cubic AuAgCs$_2$Cl$_6$ (Fm-3m) by r2SCAN+rVV10 -> colour CIELAB (L*) 40, colour CIELAB (a*) 18, colour CIELAB (b*) 31, colour CIELAB (C*) 36
Cd6LaSc (P4/mmm), -1.6% biaxial strain in the (001) plane by PET-OMAD-S (machine-learned potential) -> volume 22.3 Å³/atom
orthorhombic Cr$_3$GeN (Cmcm) by DFT-r2SCAN -> mean Bader basin volume (Cr) 10.8 Å³, mean Bader basin volume (Ge) 19.0 Å³, mean Bader basin volume (N) 10.0 Å³
HgZn2Se3 (Cc), at 300 K by r2SCAN+rVV10 -> lattice thermal conductivity 1.4 W/(m K), isotopically pure lattice thermal conductivity 1.5 W/(m K), lattice thermal conductivity in 100 nm grains 0.98 W/(m K), lattice thermal diffusivity 0.89 mm²/s, isochoric heat capacity 1.63 MJ/(m³ K), heat capacity weighted anharmonic linewidth percent of frequency 3.3
orthorhombic Ni$_3$Sc$_2$ (Cmce) by DFT-r2SCAN -> volume 14.9 Å³/atom
LiZn(111)/Rb$_2$SnCl$_6$(111) by r2SCAN+rVV10 with HSE06 band edges (remark: this method failed a lab check: a barrier's change between two metals on one substrate) -> electron barrier -0.48 eV, hole barrier 4.26 eV
glassy In$_{0.57}$Zn$_{0.43}$O$_x$ by r2SCAN+rVV10 (remark: a learned potential made the glass) -> density 6.41 g/cm³
cubic Zr$_3$HfN (Pm-3m) by PBEsol with spin–orbit coupling -> superconducting temperature at other mu star (0.10) 1.8 K, superconducting temperature at other mu star (0.16) 0.54 K
monoclinic Hg$_3$SeS$_2$ (Cc) by r2SCAN with spin–orbit coupling (remark: The undoped crystal's own electrons and holes change the coefficient by 10 μV/K or more up to 10¹⁹ per cm³ at 300 K, up to 10²⁰ at 600 K and up to 10²⁰ at 900 K, and the second set's often at heavier doping and lower temperature too. Those values, of which some even have their sign reversed, hang on the overlap, and on giving electrons and holes the same relaxation time. r2SCAN can close a real gap) -> undoped Seebeck coefficient with scattering by density of states (300 K) -51 μV/K, undoped Seebeck coefficient with scattering by density of states (600 K) -42 μV/K, undoped Seebeck coefficient with scattering by density of states (900 K) -38 μV/K
orthorhombic Ti$_2$CeNaO$_6$ (Pmn2$_1$) by r2SCAN+U shifted to the HSE06 gap -> calculated onset above band gap 0.04 eV, onset of direct absorption at 10 per μm 4.46 eV, direct absorption at 589 nm 3.9 per μm, efficiency of an ideal solar cell 0.5 μm thick by direct absorption 22.6 %
tetragonal GaNi$_2$Pd (P4/mmm) by DFT (LDA) -> density of states within about 0.4 eV of the Fermi level 1.069 states/eV per atom, spin polarisation near the Fermi level -21.90 %, largest spin moment on one atom 0.280 μB
tetragonal TaHf$_5$Si$_4$ (P4/m) by DFT-r2SCAN -> nearest neighbours (Si–Si) 2.43 Å, nearest neighbours (Hf–Si) 2.69 Å, nearest neighbours (Ta–Si) 2.72 Å
SrIn4 (C2/m) by DFT-r2SCAN -> density 6.38 g/cm³
rhombohedral NaHCl$_2$ (R-3m) by DFT-r2SCAN -> electron mass (in the ab plane) 0.52 m_e, electron mass (along c) 0.37 m_e
tetragonal Bi$_2$PtFeHf$_2$ (I-42d) by DFT-r2SCAN -> mean electron effective mass 0.14 m_e
Ni2AgAl3 (P4/mmm) by DFT-r2SCAN -> phonon-limited resistivity at 300 K 7.1 μΩ cm
tetragonal SnF$_4$ (I4$_1$/a) by DFT-r2SCAN -> bulk modulus 69 GPa
orthorhombic ordered Ta$_{0.5}$Nb$_{0.5}$W$_2$ (Cmm2) by DFT-PBEsol -> bulk modulus 273 GPa
CsTlPdBr4 (Pmmm) by r2SCAN+rVV10 -> electrons per atom (filled shells, Cs 5p) 6.0, band centre from the valence band top (filled shells, Cs 5p) -7.07 eV, electrons per atom (filled shells, Tl 6s) 2.0, band centre from the valence band top (filled shells, Tl 6s) -3.43 eV, electrons per atom (filled shells, Tl 6p) 0.8, electrons per atom (filled shells, Pd 4d) 8.9
AuZrPO5 (C2/c) by HLE16 (remark: doubtful) -> hole mass (harmonic mean over directions) 3.651 m_e
orthorhombic Ag$_2$BaSiS$_4$ (I222) by DFT-r2SCAN -> largest Pockels coefficient 3.33 pm/V, largest n3r 43.7 pm/V, largest n3r over the permittivity along the field 3.86 pm/V
hexagonal IrCo$_3$Nb$_2$ (P6$_3$/mmc) by DFT-r2SCAN -> formation energy -0.21 eV/atom
tetragonal ZnAg$_2$SiSe$_4$ (I-4) by DFT-r2SCAN (remark: without LO-TO splitting) -> highest zone-center phonon frequency 395 cm-1
tetragonal MgSc$_4$ (I4/mmm) by DFT-r2SCAN -> daylight through a 10 nm film 32 %, width of hyperbolic range 0.00 eV, mean interband ε2 from 800 to 2500 nm 33